* Y7Rh3 in P63mc, no. 186: r²SCAN modulus of rigidity (G) 23 GPa, tensile modulus 60 GPa
* La2Rh3GaGe4 in P-4m2: r²SCAN resistivity–mean free path product along the worst axis 31.7 ×10⁻¹⁶ Ω m²
* TaNi2Cu in I4/mmm, no. 139: LAK D(E) averaged from about 0.2 eV below to about 0.2 eV above EF 0.741 states/eV per atom, avg. Fermi velocity vF 1.685 10⁵ m/s
* 1T-HfS2 in P-3m1, holes: HSE06+SOC thermopower S with 1e+18 carriers/cm³ at 600 K 651 μV/K, thermopower S with 1e+19 carriers/cm³ at 600 K 453 μV/K, thermopower S with 1e+20 carriers/cm³ at 600 K 257 μV/K, thermopower S with 1e+21 carriers/cm³ at 600 K 93 μV/K
* Ti2NbPd in P4/mmm: r²SCAN average volume per atom 16.4 A^3/atom
* Sc3Pt4In in Pmma: r²SCAN average volume of scandium atoms by Bader partitioning 9.9 Å³, average volume of platinum atoms by Bader partitioning 23.9 Å³, average volume of indium atoms by Bader partitioning 16.1 Å³
* Lu2SSe2 in Immm, no. 71: WC heat of formation -1.94 eV atom⁻¹
* tetragonal Bi2O2Te (103) with a cubic CdSe (110) overlayer: r2SCAN+rVV10 work of separation per unit area 0.636 J/m², shortest interfacial contact distance 2.26 Å, interface dipole 0.689 eV
* K2NiF5 in P4/mmm, no. 123: r2SCAN+U heat of formation -2.57 eV atom⁻¹
* tellurium(IV) oxide in C2, no. 5, at p = 4.5 GPa: HSE computed electronic band gap 4.16 eV; vs experimental value: TeO2 (amorphous) at ambient pressure: optical gap = 3.79 eV (UV optical absorption)
* C11b Cr2Al, uniaxial strain ∥ [100]: +2%: LDA lowest Γ-point phonon frequency excluding acoustic modes (imaginary reported as negative) 228.8 1/cm
* In2Al3P5 in Cmc21, no. 36, substitutional Si on the P site: the study of a defect (r2SCAN, against HSE06's band edges) ΔHf of the defect at EF = E_VBM + Eg/2 in its most favorable growth limit 1.06 eV
* Ag3CuAl4Te8 in P-4: HSE computed minimum direct energy gap 2.077 eV
* La2IrPdAg in P4/nmm, no. 129, Ir-193 Mossbauer data: r²SCAN Ir Mössbauer shift δ (w.r.t. Ir metal) 3.58 mm/s
* Fr2LiPd3F12 in R-3m, no. 166: r²SCAN conduction-band effective mass parallel to the ab plane 1.9 m₀, electron effective mass along [001] 3.4 m₀
* a-La2Sr2O5/monolayer MoS2 interface: dielectric-dependent PBE0 (remark: a learned potential made the glass; this method failed its lab check) computed forbidden gap width of the dielectric 4.543 eV